DFT results

Task: estimate the r²SCAN result for a film of crystalline NbTaN₂ on a-HfO₂, interfacial oxygen 4.5 nm⁻² (remark: a learned potential made the glass; this method failed its lab check).
Answer: effective work function of the metal on the dielectric 4.597 eV

Q: What does r2SCAN with HSE06 band edges give for an Al/Si(110) Schottky contact?
A: The Schottky barrier Φn is 0.592 eV and the Schottky barrier Φp is 0.527 eV.
Experiment gives Al on Si a Schottky barrier for electrons of 0.69 eV (n-type, typical value) and a Schottky barrier for holes of 0.57 eV (p-type).

Task: estimate the r2SCAN+rVV10 result for BaCaBi (I4/mmm).
Answer: ρ × λ (worst axis) 650 ×10⁻¹⁶ Ω m²

Q: What does r²SCAN give for GaIrMnTi (I4̄m2, no. 119)?
A: The principal EFG component Vzz at the Ga site is -1.58 ×10²¹ V/m², the gallium electric field gradient (EFG) asymmetry parameter is 0.13, the magnitude of e²qQ/h at the Ga site is 6.54 MHz and the highest-frequency Ga NQR line is 3.28 MHz.

Task: estimate the r2SCAN+SOC result for O₆PdTeZn (P3̄1c, no. 163).
Answer: spin-orbit-induced spin splitting in the valence band 0.00 meV, valence-band linear Rashba/Dresselhaus spin-splitting coefficient 0.00 eV Å, spin splitting of the conduction band 0.00 meV and SOC-induced spin-splitting parameter α (conduction band) 0.00 eV Å

Q: What does r²SCAN give for Al₅Ga₄ (Cmmm, no. 65)?
A: The CIELAB lightness L* is 95, the CIELAB a* is 0.00, the CIELAB yellow-blue coordinate b* is 0.00 and the chroma C* is 0.00.

Q: What does r²SCAN give for a random alloy of Hf2Si0.25Ga0.75 (I4/mcm)?
A: The heat of mixing is -0.3 meV atom⁻¹, the Ω (regular solution model) is -0.005 eV per shared site, the density is 11.92 g/cm³ and the relative volume deviation from Vegard's law is 0.1 %.

Task: estimate the r²SCAN result for As₃In₆NP₂ (P3m1, no. 156) (+2% biaxial strain in the (0001) plane).
Answer: ΔE vs. the undeformed cell 8.059 meV atom⁻¹ and average of the two in-plane principal stresses (tension taken as positive) 2.482 GPa

Task: estimate the r²SCAN result for As₆Ga₂Mn₆Na₃Te₂ (P3̄m1, no. 164).
Answer: total magnetic moment per atom 0.00 μ_B/atom

Task: estimate the r2SCAN+U result for tavorite-type FLiMnO₄P.
Answer: electron effective mass me* at 21° to [011̄] 1.4 m_0 and electron effective mass me* at 8° to [11̄1̄] 6.7 m_0

Q: What does r²SCAN give for Ag₄KRb₃Se₄ (I4mm, no. 107)?
A: The harmonic average of the effective mass of holes over crystal directions is 0.869 m_0, the highest Gamma-point phonon wavenumber of the calculated cell is 141.5 cm^-1 and the energy of mixing ΔE_mix (reference states: KAgSe and RbAgSe, both in space group P4/nmm) is 1.770 meV atom⁻¹.

Q: What does r²SCAN give for HMo₃V₂ (I4̄m2, no. 119)?
A: The intrinsic resistivity at 300 K is 10.8 μΩ cm.